First-principles data

Within r2SCAN, orthorhombic Mg2ZrIr3 [Cmmm] is found to have a hyperbolic spectral bandwidth Δ(ħω) of 0.00 eV and an average imaginary part of the interband relative permittivity (800–2500 nm) of 22.

rhombohedral BaLa2Ni [R3m] was studied in r2SCAN, where its hyperbolic spectral bandwidth Δ(ħω) equals 0.00 eV and its average imaginary part of the interband relative permittivity (800–2500 nm) equals 38.

Within r2SCAN, tetragonal LaIrGa5 [P4/mmm] is found to have a hyperbolic spectral bandwidth Δ(ħω) of 0.00 eV and an average imaginary part of the interband relative permittivity (800–2500 nm) of 31.

Within r2SCAN, hexagonal YZrNi8B2 [P6/mmm] is found to have a hyperbolic spectral bandwidth Δ(ħω) of 0.00 eV and an average imaginary part of the interband relative permittivity (800–2500 nm) of 51.

Within r2SCAN, tetragonal BaMg8Zn4 [I4/mmm] is found to have a hyperbolic spectral bandwidth Δ(ħω) of 0.00 eV and an average imaginary part of the interband relative permittivity (800–2500 nm) of 66.

rhombohedral NiGaS2 [R3m] was studied in r2SCAN, where its hyperbolic spectral bandwidth Δ(ħω) equals 0.38 eV and its average imaginary part of the interband relative permittivity (800–2500 nm) equals 11.

Within r2SCAN, La2YSn7 [Cmmm] is found to have a hyperbolic spectral bandwidth Δ(ħω) of 0.00 eV and an average imaginary part of the interband relative permittivity (800–2500 nm) of 48.

monoclinic ScHf3S6 [C2/m] was studied in r2SCAN, where its hyperbolic spectral bandwidth Δ(ħω) equals 0.20 eV and its average imaginary part of the interband relative permittivity (800–2500 nm) equals 7.3.